Within DFT (LDA), TiOsP (P-62m) is found to have a DOS within ~0.2 eV of EF of 0.728 states/eV per atom.